{"compound": "ZnMg3N2O", "space_group": "P4/mmm", "method": "rVV10", "volume of the unit cell [Å³]": 80.19, "number of atoms in the cell": 7, "volume per atom [Å³]": 11.46}
{"compound": "zirconium germanide (Zr3Ge)", "space_group": "P42/n", "method": "r²SCAN", "volume of the unit cell [Å³]": 675.5, "number of formula units Z": 8}
{"compound": "Ti3FeIr2", "space_group": "P4/mmm", "method": "r²SCAN", "volume of the unit cell (6 atoms) [Å³]": 86.16}
{"compound": "scandium platinum arsenide (Sc5Pt2As)", "space_group": "I4/mcm", "method": "r²SCAN", "volume of the unit cell (Z = 4) [Å³]": 641.0}
{"compound": "scandium manganese sulfide (ScMn3S4)", "space_group": "Pm-3m", "method": "r²SCAN", "remark": "not the ground state", "volume of the unit cell (Z = 1) [Å³]": 140.7}
{"compound": "SrRu2S6", "space_group": "P-31m", "method": "GGA-PBEsol", "volume of the unit cell [Å³]": 166.3, "number of atoms in the cell": 9}
{"compound": "Ba-In-Ga-Bi compound Ba2InGaBi2", "space_group": "Pm", "method": "GGA-PBEsol", "volume of the unit cell (6 atoms) [Å³]": 205.9}
{"compound": "MgSO4", "space_group": "I-4", "method": "r²SCAN", "volume of the unit cell [Å³]": 203.6, "number of atoms in the cell": 12}
{"compound": "vacancy-ordered double perovskite cesium hexabromostannate(IV)", "method": "HSEsol", "volume of the unit cell (Z = 4) [Å³]": 1269}
{"compound": "platinum palladium telluride (PtPdTe4)", "space_group": "C2/m", "method": "PET-MAD-S 1.6 (machine-learned potential)", "volume of the unit cell (12 atoms) [Å³]": 310.0, "volume per atom [Å³]": 25.84}
{"compound": "cesium rubidium iridium hydride (Cs2RbIrH6)", "space_group": "Fm-3m", "method": "LDA", "volume of the unit cell (40 atoms) [Å³]": 654.7}
{"compound": "copper indium antimonide (Cu2InSb)", "space_group": "Pmn21", "method": "GGA-PBEsol", "volume of the unit cell (8 atoms) [Å³]": 144.5}
{"compound": "MoPd5", "space_group": "Cmmm", "method": "PET-MAD-S 1.6 (machine-learned potential)", "volume of the unit cell (12 atoms) [Å³]": 179.3, "volume per atom [Å³]": 14.94}
{"compound": "Ca3SeSiC2", "space_group": "Cmmm", "method": "TM", "volume of the unit cell (Z = 2) [Å³]": 347.2}
{"compound": "magnesium indium gallium oxide (MgInGa4O8)", "space_group": "F-43m", "method": "r²SCAN", "volume of the unit cell [Å³]": 624.4, "number of formula units Z": 4, "volume per atom [Å³]": 11.15}
{"compound": "bismuth titanium oxide (BiTiO3)", "space_group": "R3m", "method": "SevenNet-l3i5 (machine-learned potential)", "volume of the unit cell (hexagonal axes) [Å³]": 198.3, "number of atoms in the cell": 15, "volume per atom [Å³]": 13.22}
{"compound": "ditantalum boride", "space_group": "I4/mcm", "method": "PET-MAD-S 1.6 (machine-learned potential)", "volume of the unit cell (12 atoms) [Å³]": 163.1}
{"compound": "lead iron niobium oxide (Pb2FeNbO6)", "space_group": "P4/mmm", "method": "HSE", "volume of the unit cell (10 atoms) [Å³]": 127.8, "volume per atom [Å³]": 12.78}
{"compound": "Co5Ag3", "space_group": "Pmm2", "method": "EAM (force field)", "volume of the unit cell (8 atoms) [Å³]": 108.7}
{"compound": "sodium lithium fluoride (NaLiF2)", "space_group": "Pna21", "method": "r²SCAN", "volume of the unit cell [Å³]": 166.7, "number of formula units Z": 4, "volume per atom [Å³]": 10.42}
{"compound": "Zn4HgO5", "space_group": "I4/m", "method": "mBEEF", "volume of the unit cell (20 atoms) [Å³]": 218.8}
{"compound": "lead tungsten oxide (Pb3WO6)", "space_group": "R3", "method": "GGA-PBE", "volume of the unit cell (hexagonal axes, 30 atoms) [Å³]": 505.8, "volume per atom [Å³]": 16.86}
{"compound": "molybdenum ruthenium silicide (MoRuSi)", "space_group": "F-43m", "method": "r²SCAN", "volume of the unit cell [Å³]": 193.5, "number of formula units Z": 4}
{"compound": "Ta-Cu-Ga compound Ta2Cu3Ga", "space_group": "P2/m", "method": "r²SCAN", "volume of the unit cell (6 atoms) [Å³]": 86.24}